Simulation summary

GaTi$_2$C MAX phase by r2SCAN -> total magnetic moment per atom 0.00 μ_B/atom
MoRe3Te2Se4S2 (P1) by r2SCAN -> total magnetic moment per atom 0.00 μ_B/atom
EuThV2O8 (I-4m2) by r2SCAN -> total magnetic moment per atom 0.58 μ_B/atom
Al$_5$Ir$_4$Mn (#123) by r2SCAN -> total magnetic moment per atom 0.21 μ_B/atom
AlFe$_3$C (#166) by r2SCAN -> total magnetic moment per atom 0.00 μ_B/atom
NiBiTe (#31) by r²SCAN+rVV10 -> total magnetic moment per atom 0.00 μ_B/atom
PaFr$_2$Te$_3$ (#12) by r²SCAN+rVV10 -> total magnetic moment per atom 0.00 μ_B/atom
KSmTe2 (R-3m) by HSE06 (remark: 4f moments left out) -> total magnetic moment per atom 0.00 μ_B/atom
CoZnAs$_2$O$_7$ (#14) by r²SCAN+U -> total magnetic moment per atom 0.00 μ_B/atom
CuNi$_{12}$Fe$_3$ (#123) by r2SCAN -> total magnetic moment per atom 1.09 μ_B/atom
Ge$_2$Te$_3$ (#162) by optB86b-vdW -> total magnetic moment per atom 0.00 μ_B/atom
GdCN$_2$F (#63) by M05-2X -> total magnetic moment per atom 1.40 μ_B/atom
MnNi2 (Fd-3m) by WC (remark: not the ground state) -> total magnetic moment per atom 1.63 μ_B/atom
Pb$_4$Ca$_3$S$_7$ (#146) by r²SCAN+rVV10 -> total magnetic moment per atom 0.00 μ_B/atom
InMnLa$_3$S$_7$ (#173) by r2SCAN -> total magnetic moment per atom 0.00 μ_B/atom
Mg$_2$Ca$_2$As$_2$O (#139) by r²SCAN+rVV10 -> total magnetic moment per atom 0.00 μ_B/atom
Cu$_5$NiRh$_4$ (#156) by r2SCAN -> total magnetic moment per atom 0.15 μ_B/atom
V$_3$Cr$_2$Sc$_3$Co$_4$O$_{16}$ (#4) by r2SCAN -> total magnetic moment per atom 0.00 μ_B/atom
C$_2$CuN$_2$Se$_2$ (#12) by r²SCAN+D3(BJ) -> total magnetic moment per atom 0.10 μ_B/atom
CoMg$_5$O$_6$ (#12) by r²SCAN+U -> total magnetic moment per atom 0.00 μ_B/atom
Fe$_6$TiSi$_6$ (#191) by r2SCAN -> total magnetic moment per atom 0.02 μ_B/atom
Zn15PtO12S4 (Cm) by r2SCAN -> total magnetic moment per atom 0.00 μ_B/atom
Sc$_2$O$_2$Te (#15) by r²SCAN+rVV10 -> total magnetic moment per atom 0.00 μ_B/atom
monoclinic Li2AuCoO4 (Pm) by mBEEF -> total magnetic moment per atom 0.00 μ_B/atom
NiKCs$_4$O$_4$ (#14) by r²SCAN+U (remark: the magnetic order is undecided) -> total magnetic moment per atom 0.00 μ_B/atom
monoclinic C6H10BaNiO11 (Cc, no. 9) by r²SCAN+U+rVV10 -> total magnetic moment per atom 0.07 μ_B/atom
Fe7Ni (Pmmm), -2.25% biaxial strain in the (001) plane, other dimensions held by HSE06 -> total magnetic moment per atom 2.63 μ_B/atom
Cu2CoCl5 (Cm) by r²SCAN+U+rVV10 -> total magnetic moment per atom 0.00 μ_B/atom
Rh$_2$VNb (#123) by r2SCAN -> total magnetic moment per atom 0.00 μ_B/atom
alpha-iron(III) oxide (#167) by B3LYP (remark: in its own antiferromagnetic order) -> total magnetic moment per atom 0.00 μ_B/atom; vs experimental value: saturation moment per atom = 0.002 μB (α (hematite), in a saturating field, along perpendicular to [111], weak ferromagnetic moment of canted antiferromagnet)
BeTa2SiO8 (I-4m2) by r2SCAN -> total magnetic moment per atom 0.00 μ_B/atom
Fe$_4$HfB (#191) by r2SCAN -> total magnetic moment per atom 1.33 μ_B/atom